DFT results

Compound & Symmetry & System & Theory & Remark & Result \\
\hline
Hf2MnCu & Fm-3m & - & r2SCAN & - & σ_abs/V for a small spherical nanoparticle in water at λ = 400–700 nm 15 μm²/μm³; σ_abs/V for a small spherical nanoparticle in water at λ = 700–1350 nm 4.8 μm²/μm³ \\
K2O2 & Cmce & hole carriers & HSE06 with spin–orbit coupling & The holes are so heavy that they may hop rather than move in bands, which the calculation assumes & S at carrier concentration 1e+18 cm⁻³ and T = 300 K 715 uV/K; S at carrier concentration 1e+19 cm⁻³ and T = 300 K 517 uV/K; S at carrier concentration 1e+20 cm⁻³ and T = 300 K 326 uV/K; S at carrier concentration 1e+21 cm⁻³ and T = 300 K 175 uV/K \\
MgNiSi & I4/mmm & - & r2SCAN & - & Ni quadrupolar coupling magnitude 7.11 MHz; highest pure quadrupole resonance frequency of nickel 3.60 MHz; V_zz(Si) 0.48 ×10²¹ V/m²; η_Q(Si) 0.00 \\
CuCdGaS3 & Cm & - & AMSET (on r2SCAN's bands) & - & electron mobility in the cell 461.2 cm²/(V s); hole mobility in the cell 39.5 cm²/(V s) \\
SrRhAl9 & P63/mmc & - & r2SCAN & - & L* 84; a* 2; CIE b* -2; metric chroma C*_ab 3 \\
K2SbCl5 & P21/c & - & r2SCAN+rVV10 shifted to the HSE06 gap & - & long-wavelength index of refraction 1.86; ε_inf 3.46; n at 589 nm 1.92; birefringence in the long-wavelength limit 0.079; optical birefringence at 589 nm 0.091; ν_d 22 \\
CrCoFe6 & I4/mmm & - & PBEsol & doubtful & density ρ 8.504 g/cm3; mean nearest-neighbour (NN) spacing 2.415 Å; unit-cell parameter a 3.932 Å; c-axis lattice parameter 11.26 Å; mean bond length between the Cr site and its 12 nearest neighbours 2.540 Å \\
CaMg3(CO3)4 & R32 & - & r2SCAN & - & Kurtz–Perry effective second-harmonic generation coefficient d_KP 1.07 pm/V; max. d_SHG (all polarizations parallel) 1.55 pm/V; Miller's rule coefficient Δ 0.242 pm/V \\
LiSb2F7 & Pnma & 121Sb Mössbauer effect & r2SCAN+rVV10 & - & chemical isomer shift of antimony with respect to InSb -6.47 mm/s; Sb quadrupole coupling constant 15.78 mm/s; V_zz(Sb) -36.0 ×10²¹ V/m²; η_Q(Sb) 0.01 \\
MgHgSe2 & Pmn21 & - & HSE06 with spin–orbit coupling & - & n_i at 900 K 8.3e+15 cm^-3 \\
LaCrZr2N4 & Cmcm & - & r2SCAN & - & bulk modulus 196 GPa \\
Al2NP & P-4m2 & - & LDA & without LO-TO splitting & top zone-centre optical mode 547 cm⁻¹ \\